Formula & Symmetry & Case & Theory & Remark & Result \\
\hline
ZrTiSi & P4/nmm & - & r2SCAN meta-GGA & - & abs(C$_Q$) for Ti 11.2 MHz; maximum titanium nuclear quadrupole resonance (NQR) frequency 2.38 MHz; EFG V$_{zz}$ (Si) -0.60 ×10²¹ V/m²; quadrupole asymmetry parameter for silicon 0.49 \\
monoclinic MgPbS$_4$Sr$_2$ & No. 10 & - & HSE06 hybrid DFT & - & calculated minimum direct band gap 3.023 eV \\
rhombohedral Ag$_3$HfSc$_3$Te$_8$ & No. 166 & - & r²SCAN shifted to the HSE06 gap+SOC & - & refractive index n (λ → ∞) 3.43; high-frequency relative permittivity 11.8; refractive index at a wavelength of 589 nm 4.02; static electronic birefringence 0.325; birefringence at 589 nm 0.437; optical absorption edge at 1 μm⁻¹ (direct transitions only) 1.14 eV \\
cubic Ag$_3$FO$_4$Se & No. 215 & p-type carriers & r²SCAN+SOC & The undoped crystal's own electrons and holes change the coefficient by 10 μV/K or more up to 10¹⁸ per cm³ at 600 K and up to 10²⁰ at 900 K, and the second set's often at heavier doping and lower temperature too. Those values, of which some even have their sign reversed, hang on the gap, and on giving electrons and holes the same relaxation time. r2SCAN usually makes a gap too narrow. HSE06 gives these bands a gap of 1.97 eV & peak thermoelectric power factor per relaxation time at 300 K 16 ×10¹⁰ W/(m K² s); peak thermoelectric power factor per relaxation time at 600 K 40 ×10¹⁰ W/(m K² s); peak thermoelectric power factor per relaxation time at 900 K 49 ×10¹⁰ W/(m K² s) \\
rhombohedral Mg$_3$O$_4$V & No. 166 & - & Boltzmann equation in r²SCAN+U & without scattering by spins & κ$_{lat}$ anisotropy ratio (max/min) at 300 K from BTE calculations using r2SCAN with a Hubbard U correction 1.53; lowest directional κ$_L$ at 300 K (r2SCAN+U, phonon BTE) 21.35 W/(m K); mean phonon thermal conductivity κ$_{ph}$ at 300 K calculated using r2SCAN with a Hubbard U correction 28.9 W/(m K) \\
cubic AlRhSc$_2$ & No. 225 & - & r2SCAN meta-GGA & - & L* value 62; redness (a*) 3; CIE 1976 b* coordinate -12; chroma C* 13 \\
La8Co2Ru & C2/m & - & r2SCAN meta-GGA & - & Ru 4d orbital occupancy per atom 7.4; occupied Ru 4d band centre relative to E$_F$ -2.30 eV \\
monoclinic Cl$_4$CsK$_2$Tl & No. 10 & - & HSE06 hybrid DFT & - & E$_{form}$ -1.82 eV/atom \\